First-principles data

Within GGA-PBEsol, Y₂InC (space group R3̄m) is found to have a softest optical mode frequency at q = 0 (negative if unstable) of 67.77 cm⁻¹, a phonon-induced electrical resistivity parallel to the basal plane at 300 K of 42.69 μΩ·cm, a ρ_ph(300 K) along c of 99.72 μΩ·cm, an electron-phonon coupling parameter of 0.434 and a conduction-electron mean free path at 300 K of 4.375 nm.